DFT results

| compound | symmetry | system | method | result |
|---|---|---|---|---|
| NbGd₃O₇ | Pnma | - | r2SCAN and HSE06 | static relative permittivity 26.3 |
| Ga₂Rh₅Sb | Pbam | - | r2SCAN | absolute value of the nuclear quadrupole coupling constant of antimony 146 MHz; Sb NQR frequency ν_NQR (highest line) 43.9 MHz |
| WCuO₃F₂ | P2₁/m | neutral W-site vacancy, μ_W at the W-rich limit | r2SCAN | formation energy without structural relaxation 19.16 eV; ΔM_net 2 Bohr magnetons |
| ordered Ba₁.₅Sr₀.₅Ge | Ibam | - | r2SCAN | V/N 39.4 Å3/atom |